{"formula": "tetragonal SrRhNiBiSb", "sg": "P4/nmm, #129", "case": "shear strain of +6.75% between the [100] and [001] directions", "xc": "PBEsol+DMFT", "electronic specific heat coefficient Cel/T [mJ/(mol K²)]": 8.800}
{"formula": "rhombohedral YAu4GaAl2", "sg": "R-3m, #166", "xc": "DFT (r2SCAN)", "energy above the hull (EAH) [meV per atom]": 105, "cohesive energy (E_coh) [eV atom⁻¹]": 3.98, "electronic DOS g(EF) [per eV per atom]": 0.29, "band-structure Sommerfeld coefficient γ_band [mJ/(mol K²)]": 5.44, "density ρ [g/cc]": 11.03, "formation energy per atom including spin-orbit coupling [eV atom⁻¹]": -0.527}